| compound | space group | method | remark | result |
|---|---|---|---|---|
| HfZrZnAg | P4mm | PET-MAD-S 1.6 (machine-learned potential) | doubtful: it relaxed to a cell whose proportions differ from the given one's by over 8% | unit cell volume (Z = 1) 76.38 Å³ |
| monoclinic TaV5C4 | C2/m | r2SCAN | - | unit cell volume (Z = 2) 216.2 Å³; volume per atom 10.81 Å³ |